Computed values

Mg$_{2}$CuF$_{6}$ [Cmce, no. 64]
functional: r2SCAN shifted to the HSE06 gap
energy at which direct absorption first reaches 1 per micrometre: 7.35 eV
calculated absorption onset energy minus bandgap: 1.88 eV
energy at which direct absorption first reaches 10 per micrometre: 7.76 eV
α$_{direct}$ at λ = 589 nm: 0.00 per μm
theoretical maximum power conversion efficiency of a 0.5 μm thick solar cell from direct absorption: 0.0 %